DFT results

orthorhombic Ag₂LaPt₃ (space group #65) / HSE06 / average volume per atom 19.6 Å³/atom
cubic IrMnPd₆ (space group #225) / r²SCAN / second-order elastic constant C11 246 GPa / second-order elastic constant C12 171 GPa / second-order elastic constant C44 107 GPa